## BiCuS (space group P1), at 300 K
r²SCAN results
frequency at which the normalised accumulated lattice thermal conductivity for 100 nm crystallites reaches 50%: 42 1/cm
frequency at which the normalised accumulated lattice thermal conductivity for 100 nm crystallites reaches 90%: 149 1/cm

## Fm-3m Pt(111) on R-3 ZnTiO3(10-14)
r2SCAN+rVV10 results
remark: this method failed a lab check: work of separation
ideal work of separation (W_sep): 1.28 J/m^2

## orthorhombic LaLuO₃(100) on top of cubic ZnGa₂O₄(110)
r2SCAN+rVV10 with HSE06 band edges results
valence-band edge of LaLuO₃ above that of ZnGa₂O₄: 0.14 eV
conduction-band edge of LaLuO₃ above that of ZnGa₂O₄: 2.28 eV

## HfO2 (space group Pca21), W on Hf's site
HSE results
remark: further charges may be stable
0–0 transition energy for hole capture starting from charge state 0: 3.22 eV
relaxation energy E_rel (hole capture, initial charge 0): 0.93 eV
average phonon energy ⟨ħω⟩ for hole trapping at a defect of charge 0: 76 meV
lower-bound Huang-Rhys factor for capture of a hole by the defect with charge 0: 12.4
classical hole capture barrier from the configuration coordinate diagram (initial charge 0): 1.40 eV
photoluminescence peak energy for radiative recombination of a valence-band hole with the defect in charge state 0: 2.29 eV